CdO (I4/m) | HSE | volume of the conventional unit cell (Z = 8): 309.4 Å³
TaMo3 (P4/nmm) | N12 | volume of the conventional unit cell (8 atoms): 127.5 Å³
ZnSiN2 (R3m) | SevenNet-0 (machine-learned potential) | volume of the conventional unit cell (hexagonal axes, Z = 3): 129.8 Å³ | volume per atom: 10.82 Å³
Ca2Ir2RuAu (C2/m) | GGA-PBEsol | volume of the conventional unit cell (Z = 2): 216.0 Å³
LaYO3 (P-3m1) | DFT-LDA | volume of the conventional unit cell: 142.2 Å³ | number of atoms in the cell: 10 | volume per atom: 14.22 Å³
La4NiOs6Pt (R-3m) | r²SCAN | volume of the conventional unit cell (hexagonal axes): 683.6 Å³ | number of atoms in the cell: 36
WF3 (R-3c) | CHGNet 0.3.0 (machine-learned potential) (remark: doubtful: it relaxed to a cell whose proportions differ from the given one's by over 8%) | volume of the conventional unit cell (hexagonal axes, Z = 6): 413.9 Å³
AsF (P1) | r²SCAN+rVV10 | volume of the conventional unit cell (72 atoms): 1379 Å³ | volume per atom: 19.15 Å³
Tl2CrO2F (P-3m1) | PBE+U | volume of the conventional unit cell (Z = 2): 186.0 Å³
FeRuSb (F-43m) | r²SCAN | volume of the conventional unit cell: 216.8 Å³ | number of formula units Z: 4
K3ScI6 (Fm-3m) | PET-OMat-S (machine-learned potential) | volume of the conventional unit cell (Z = 4): 1938 Å³
BiO(IO3) (Pca21) | MS2 | volume of the conventional unit cell: 356.4 Å³ | number of atoms in the cell: 24